r2SCAN with HSE06 band edges run on monoclinic MgBe2S3 in Cc, beryllium-on-magnesium antisite defect (Be_Mg) finished: no-phonon line energy for electron trapping by the defect in charge state +1 = 3.96 eV, structural relaxation energy after a defect of charge +1 captures an electron = 1.09 eV, average phonon energy ⟨ħω⟩ for electron trapping at a defect of charge +1 = 38 meV, Huang–Rhys factor S (lower bound, electron capture, q = +1) = 28.9, classical nonradiative multiphonon (NMP) barrier for electron capture in charge state +1 = 1.91 eV, luminescence peak if a centre of charge +1 captures an electron radiatively = 2.88 eV
r2SCAN with HSE06 band edges run on K2Zn(H2P2O7)2·2H2O in P-1, Mn on Zn's site finished: no-phonon line energy for electron trapping by the defect in charge state +1 = 4.38 eV, structural relaxation energy after a defect of charge +1 captures an electron = 1.75 eV, average phonon energy ⟨ħω⟩ for electron trapping at a defect of charge +1 = 103 meV, classical nonradiative multiphonon (NMP) barrier for electron capture in charge state +1 = 0.98 eV, luminescence peak if a centre of charge +1 captures an electron radiatively = 2.62 eV, emission FWHM at 300 K for electron capture in charge state +1 = 1.02 eV
r2SCAN with HSE06 band edges run on tetragonal Zr3TiO8 in I-42m, niobium incorporated on the titanium sublattice (Nb_Ti) (remark: further charges may be stable) finished: no-phonon line energy for hole trapping by the defect in charge state 0 = 4.15 eV
r2SCAN with HSE06 band edges run on orthorhombic BaAl4S7 in Pmn2_1, vacant aluminum site (Va_Al), Wyckoff position 4b at (0.25, 0.18, 0.42) finished: no-phonon line energy for electron trapping by the defect in charge state -2 = 2.37 eV, structural relaxation energy after a defect of charge -2 captures an electron = 0.52 eV, average phonon energy ⟨ħω⟩ for electron trapping at a defect of charge -2 = 38 meV, Huang–Rhys factor S (lower bound, electron capture, q = -2) = 13.8, classical nonradiative multiphonon (NMP) barrier for electron capture in charge state -2 = 1.63 eV, luminescence peak if a centre of charge -2 captures an electron radiatively = 1.85 eV